strontium pyroborate (space group P1̄) by DFT-r2SCAN -> formation energy -3.0 eV per atom